{"formula": "Ge0.068Cd0.932Se", "sg": "P63mc", "case": "random-alloy phase", "xc": "HSE06", "calculated band gap with spin-orbit coupling [eV]": 1.02}
{"formula": "hexagonal Mn6ZnGe", "sg": "P-6m2", "xc": "LDA", "remark": "doubtful: it includes the strain energy of another functional's geometry", "formation energy [eV/atom]": 0.58}
{"formula": "hexagonal SrHOCl", "sg": "P63mc", "xc": "HSE06+BSE", "binding energy of the lowest direct exciton [eV]": 0.863, "energy of the lowest bright exciton [eV]": 5.693, "refractive index at 589 nm with excitons": 1.786}
{"formula": "rhombohedral FrBS2", "sg": "R-3c", "xc": "r²SCAN+rVV10", "field gradient Vzz (Fr) [×10²¹ V/m²]": 4.61, "field gradient's asymmetry (Fr)": 0.97, "field gradient Vzz (B) [×10²¹ V/m²]": 2.35, "field gradient's asymmetry (B)": 0.39, "quadrupole coupling size (B) [MHz]": 2.31, "highest NQR line (B) [MHz]": 1.18}